{"formula": "glassy GeTeSe (atomic ratio Ge:Te:Se = 44:32:24)", "xc": "r2SCAN+rVV10", "remark": "a learned potential made the glass; this method failed its lab check; its conductivities tend to be low", "thermal conductivity (Allen-Feldman, 100 K) [W/m·K]": 0.157, "thermal conductivity (Allen-Feldman, 150 K) [W/m·K]": 0.165, "thermal conductivity (Allen-Feldman, 200 K) [W/m·K]": 0.169, "thermal conductivity (Allen-Feldman, 250 K) [W/m·K]": 0.170, "thermal conductivity (Allen-Feldman, 400 K) [W/m·K]": 0.172, "thermal conductivity (Allen-Feldman, 500 K) [W/m·K]": 0.173}
{"formula": "Rb2SeS", "sg": "Cmcm, #63", "xc": "r2SCAN+rVV10", "energy separation between the two highest valence bands [eV]": 0.13}
{"formula": "YIrB4", "sg": "Cmmm", "xc": "r2SCAN meta-GGA", "elastic tensor component C11 [GPa]": 539, "elastic tensor component C12 [GPa]": 92.5, "elastic tensor component C13 [GPa]": 99.9, "elastic tensor component C22 [GPa]": 504, "elastic tensor component C23 [GPa]": 128, "elastic tensor component C33 [GPa]": 440}
{"formula": "gallium antimonide (110) on top of copper aluminum ditelluride (110)", "xc": "r2SCAN+rVV10", "remark": "this method missed its lab check", "band offset CBM(GaSb) − CBM(CuAlTe2) [eV]": -0.86}
{"formula": "MnCo2", "sg": "Cmmm", "xc": "r2SCAN meta-GGA", "PDOS(EF) of manganese 3d orbitals per eV per atom of Mn": 0.18, "PDOS(EF) of cobalt 3d orbitals per eV per atom of Co": 0.19}
{"formula": "Mg3Ag2Au2", "sg": "C2/m, #12", "xc": "r2SCAN meta-GGA", "ωp [eV]": 7.82, "√⟨v_F²⟩ [×10⁵ m/s]": 12.2, "product of electrical resistivity ρ and carrier mean free path λ [×10⁻¹⁶ Ω m²]": 10.1, "lowest Drude plasma frequency [eV]": 7.52, "maximum plasma frequency [eV]": 7.98, "product of bulk resistivity and mean free path (ρ0λ) along the optimal axis [×10⁻¹⁶ Ω m²]": 9.71}
{"formula": "RbNaSr2Br6", "sg": "R3, #146", "xc": "r2SCAN+rVV10 shifted to the HSE06 gap", "energy at which direct absorption first reaches 1 per micrometre [eV]": 5.71, "computed absorption edge offset above Eg [eV]": 0.03, "energy at which direct absorption first reaches 10 per micrometre [eV]": 6.52, "α_direct at λ = 589 nm [per μm]": 0.00, "maximum theoretical PV efficiency for a 0.5-micrometer-thick absorber (direct absorption only) [%]": 0.0}
{"formula": "pyrochlore yttrium digermanate", "case": "germanium-on-yttrium antisite (GeY), growth conditions giving the lowest defect formation energy", "xc": "r2SCAN with HSE06 band edges", "formation energy at the VBM for charge state +1 [eV]": -1.83, "formation energy at the VBM for charge state 0 [eV]": 1.86, "formation energy at the VBM for charge state -1 [eV]": 4.93}